Computed values

* zircon-type VLuO₄: an optimally tuned hybrid (PBE-based, with a spin-orbit correction) theoretical Eg^dir − Eg (optimally tuned hybrid) 0.00 eV
* KTaO₈P₂ (P2₁/c): an optimally tuned hybrid (PBE-based, with a spin-orbit correction) theoretical Eg^dir − Eg (optimally tuned hybrid) 0.04 eV
* moganite (SiO2) (C2/c): an optimally tuned hybrid (PBE-based) theoretical Eg^dir − Eg (optimally tuned hybrid) 0.19 eV, optimally tuned αSR 39.2 %, spread Ω of the Wannier function used in the optimal tuning 1.31 Å²
* Ga₂Cu₂TeS₃ (C2): an optimally tuned hybrid (PBE-based, with a spin-orbit correction) theoretical Eg^dir − Eg (optimally tuned hybrid) 0.00 eV